First-principles data

With WC, we obtain for BiLa<sub>6</sub>PSe<sub>4</sub> (#12) (remark: doubtful: it includes the strain energy of another functional's geometry) a heat of formation of -1.81 eV per atom.
With OFR2, we obtain for IrReMoGe (#216) a heat of formation of 0.28 eV per atom.
With PBEsol, we obtain for AlSc<sub>4</sub>C<sub>2</sub>Sb (#187) a heat of formation of -0.64 eV per atom.
With vdW-DF-C09, we obtain for MoAg<sub>2</sub>Br<sub>6</sub> (#148) (remark: doubtful: it includes the strain energy of another functional's geometry) a heat of formation of -0.78 eV per atom.
With r2SCAN+U, we obtain for Ni<sub>7</sub>Li<sub>4</sub>O<sub>14</sub> (#2) a heat of formation of -1.24 eV per atom.
Calculations on AuMgGe (#216) with r²SCAN yield a heat of formation of -0.36 eV per atom.
With TM, we obtain for PtB<sub>2</sub> (#59) a heat of formation of 0.18 eV per atom.
In the lab, SrTiO3 (Pm-3m) shows a formation enthalpy of -1672.4 kJ/mol (298 K). Calculations on SrTiO3 (R3c) with PBEsol yield a heat of formation of -3.26 eV per atom.